| formula | space group | functional | remark | result |
|---|---|---|---|---|
| PtAu₃ | #123 | DFT (r2SCAN) | - | cell volume V (4 atoms) 67.64 Å³; volume per atom 16.91 Å³ |
| Sc3PtZn | Cmcm | DFT (r2SCAN) | - | cell volume V (Z = 4) 386.2 Å³ |
| NbFeAs | #216 | DFT (r2SCAN) | - | cell volume V 181.7 Å³; number of atoms in the cell 12; volume per atom 15.14 Å³ |
| Hf₂Nb₂C₃N | #47 | DFT-PBEsol | - | cell volume V (Z = 1) 91.62 Å³; volume per atom 11.45 Å³ |
| MnGaVO4(AsO4) | P1 | hybrid DFT (HSE06) | - | cell volume V 199.8 Å³; number of formula units Z 1 |
| B₆Sb₅P | #157 | DFT (r2SCAN) | - | cell volume V 201.8 Å³; number of formula units Z 1; volume per atom 16.81 Å³ |
| TmNi₂As₂ | #154 | DFT-PBE | - | cell volume V (15 atoms) 264.4 Å³ |
| UBi2O6 | P-3m1 | r2SCAN+D4 | - | cell volume V (9 atoms) 124.1 Å³ |
| B2 MgAg | - | r2SCAN+D4 | - | cell volume V (Z = 1) 35.66 Å³ |
| ErGaO3 | Pnma | DFT-PBE | - | cell volume V 223.0 Å³; number of atoms in the cell 20 |
| Ca2SO | Pmma | MACE-MPA-0 (machine-learned potential) | - | cell volume V (8 atoms) 148.7 Å³; volume per atom 18.59 Å³ |
| Au₄TeSe₅ | #87 | hybrid DFT (HSE06) | - | cell volume V 424.1 Å³; number of formula units Z 2 |
| Nb₄CuGa | #97 | SCAN+rVV10 | - | cell volume V (Z = 2) 195.2 Å³ |
| MnTi7O16 | P-1 | DFT (r2SCAN) | - | cell volume V (48 atoms) 483.4 Å³ |
| BaCuB₂O₅ | #5 | DFT-PBE | - | cell volume V 246.2 Å³; number of formula units Z 2 |
| NpBi₃ | #139 | DFT (r2SCAN) | - | cell volume V (8 atoms) 243.4 Å³ |
| GeSi2N4 | Pm | SevenNet-0 (machine-learned potential) | - | cell volume V (Z = 2) 157.5 Å³ |
| yuanjiangite (AuSn) | - | HISS+SOC | - | cell volume V (4 atoms) 90.08 Å³; volume per atom 22.52 Å³ |
| SrNiGeN | #129 | DFT (r2SCAN) | - | cell volume V (Z = 2) 130.2 Å³ |
| Mg₃Zr₂TiPd₆ | #71 | DFT (r2SCAN) | - | cell volume V (24 atoms) 402.0 Å³ |
| anatase (TiO₂) | - | vdW-DF-cx | - | cell volume V 136.3 Å³; number of atoms in the cell 12; volume per atom 11.36 Å³ |
| Cu4NF | P-43m | DFT-PBEsol | - | cell volume V 80.67 Å³; number of formula units Z 1 |
| LiSe | #64 | hybrid DFT (HSE06) | - | cell volume V (16 atoms) 315.0 Å³ |
| H₂O | #102 | r2SCAN+D3(BJ) | doubtful | cell volume V 35.42 Å³; number of formula units Z 2; volume per atom 5.904 Å³ |